- MnCrSe$_{2}$ (P-3m1): DFT-PBE unit cell volume (4 atoms) 73.48 Å³
- CaBi$_{2}$SnI$_{4}$ (P-3m1): r²SCAN+rVV10 unit cell volume 638.6 Å³, number of formula units Z 2
- TaZrCN (P63mc): DFT-r2SCAN unit cell volume (8 atoms) 94.90 Å³
- Zr$_{4}$Mn$_{3}$Fe$_{3}$Ni$_{2}$ (C2/m): DFT-r2SCAN unit cell volume 364.6 Å³, number of atoms in the cell 24
- Ti$_{3}$GeO$_{8}$ (P3m1): optB88-vdW unit cell volume 286.5 Å³, number of formula units Z 1
- A15 W: MS-B86bl unit cell volume (8 atoms) 128.2 Å³
- Nb$_{14}$WAl (P4/mmm): DFT-r2SCAN unit cell volume 284.0 Å³, number of atoms in the cell 16, volume per atom 17.75 Å³
- TaVSi$_{2}$P$_{2}$ (P4mm): DFT-HSE06 unit cell volume (Z = 1) 83.65 Å³
- Pb$_{3}$Bi$_{2}$Po$_{2}$S$_{4}$ (R-3m): r²SCAN+rVV10 unit cell volume (hexagonal axes, 33 atoms) 965.2 Å³
- Ag$_{2}$SnSe$_{2}$ (R-3m): DFT-r2SCAN unit cell volume (hexagonal axes) 343.2 Å³, number of formula units Z 3, volume per atom 22.88 Å³
- Y2Ni3P4 (P-4m2): PET-OMat-S (machine-learned potential) unit cell volume 137.0 Å³, number of formula units Z 1, volume per atom 15.23 Å³
- AgCuF6 (P312): DFT-r2SCAN unit cell volume (Z = 1) 94.80 Å³, volume per atom 11.85 Å³
- Rb$_{2}$Ga$_{2}$As$_{2}$O$_{7}$ (P-3m1): DFT-r2SCAN unit cell volume 236.6 Å³, number of atoms in the cell 13, volume per atom 18.20 Å³
- InSiSe$_{3}$ (P-31m): HSE06+D3 unit cell volume 236.1 Å³, number of atoms in the cell 10
- PbIn2O5 (Cmcm): DFT-HSE06 unit cell volume 473.3 Å³, number of atoms in the cell 32, volume per atom 14.79 Å³
- AgPbF$_{6}$ (P4$_{2}$/m): DFT-r2SCAN unit cell volume (Z = 2) 199.7 Å³, volume per atom 12.48 Å³
- LaPtPdIn$_{2}$ (P4/nmm): SevenNet-l3i5 (machine-learned potential) unit cell volume 230.1 Å³, number of atoms in the cell 10, volume per atom 23.01 Å³
- Ba$_{2}$ScTaO$_{6}$ (Amm2): DFT-PBE unit cell volume 290.4 Å³, number of formula units Z 2, volume per atom 14.52 Å³
- Nb$_{2}$MoPt (Fm-3m): DFT-PBEsol unit cell volume 261.7 Å³, number of atoms in the cell 16
- Ni$_{2}$Ge$_{3}$O$_{8}$ (C2/m): rigid-ion Morse (force field) unit cell volume (Z = 2) 271.2 Å³, volume per atom 10.43 Å³
- 1T-TiSe$_{2}$: PBE+D3(BJ) unit cell volume 61.48 Å³, number of atoms in the cell 3
- K$_{6}$MgCl$_{8}$ (Fm-3m): DFT-r2SCAN unit cell volume 1900 Å³, number of formula units Z 4
- Sr2STe (P4/nmm): DFT-PBEsol unit cell volume 282.7 Å³, number of formula units Z 2
- CaMgLa$_{4}$Se$_{5}$S (Pm): MS-PBEl unit cell volume 319.1 Å³, number of atoms in the cell 12